Within r2SCAN meta-GGA, Cr$_2$Na$_3$S$_6$Sc (C2/m) is found to have a volume of 18.6 Å³ per atom.
Within r2SCAN meta-GGA, hexagonal AlNi$_{3}$B (P6$_{3}$/mmc) is found to have a wavelength (dip in reflectance) of 560 nm and a reflectance (dip in reflectance) of 33 %.
A magnesium antisite on the indium site (Mg$_{\mathrm{In}}$) in monoclinic InMg$_{2}$AgSe$_{4}$ (Cm) was studied in HSE06 hybrid DFT (remark: further charges may be stable), where its transition level above valence band (0/-1) equals 0.39 eV and its transition level below conduction band (0/-1) equals 0.77 eV.
Within r2SCAN meta-GGA, monoclinic HfIn$_{2}$BaF$_{8}$ (P2/m) is found to have a density of 5.12 g/cm³.
tetragonal ordered Cd$_{0.5}$Zn$_{0.5}$SiP$_{2}$ (I-42m) was studied in r2SCAN meta-GGA, where its reflectance at 58.4 nm by TDDFT equals 5.9 %, its reflectance at 30.4 nm by TDDFT equals 0.18 %, its depth of absorption at 58.4 nm by TDDFT equals 28.7 nm and its depth of absorption at 30.4 nm by TDDFT equals 51.3 nm.
SrScAu2 (P4/mmm) was studied in r2SCAN meta-GGA, where its colour CIELAB (L*) equals 69, its colour CIELAB (a*) equals 9, its colour CIELAB (b*) equals -3 and its colour CIELAB (C*) equals 10.
Within r2SCAN meta-GGA, Ti10RhSb5 (I422) is found to have a permittivity at 633 nm (ε1) of -0.21 and a permittivity at 633 nm (ε2) of 14.
The neutral lithium interstitial (Li$_{\mathrm{i}}$) in orthorhombic ordered Cd$_{0.25}$Zn$_{0.75}$S$_{0.75}$Se$_{0.25}$ (Amm2) (supercell of 32 atoms) was studied in HSE06 hybrid DFT, where its calculated widest gap near the Fermi level equals 2.044 eV and its calculated gap between filled and empty levels equals 0.000 eV.